DFT results

Q: What does SevenNet-l3i5 (machine-learned potential) give for Cs2HfBr3I3 (R3m)?
A: The unit-cell volume (hexagonal axes, Z = 3) is 1183 Å³ and the volume per atom is 43.82 Å³.

Task: estimate the PBEsol+U result for Na3CuO2 (R-3c).
Answer: unit-cell volume (hexagonal axes) 521.8 Å³ and number of formula units Z 6